When NbPd2Rh2 (Cmcm) is calculated with r²SCAN, the mean Bader charge (Nb) is 1.50 e, the mean Bader charge (Rh) is -0.48 e and the mean Bader charge (Pd) is -0.27 e.